Ti₃SiO [Cmcm], (130)-oriented surface; RPBE (remark: on (130), next to Ti); RPBE energy barrier for dissociative chemisorption of CH₄(g): 0.817 eV; RPBE transition-state energy for CH₄ dissociation: 0.82 eV; dissociative chemisorption energy of CH₄ with fragments on neighbouring sites at the RPBE level: -0.01 eV